Simulation summary

With r2SCAN, we obtain for Fe3Co4Ge (space group P4/mmm, tetragonal) an electrons per atom (filled shells, Ge 4p) of 3.4 and a band centre from the Fermi level (filled shells, Ge 4p) of -4.96 eV.